Simulation summary

Zr3Ni12Ga (P4/mmm)
functional: DFT (r2SCAN)
states at the Fermi level: 0.34 per eV per atom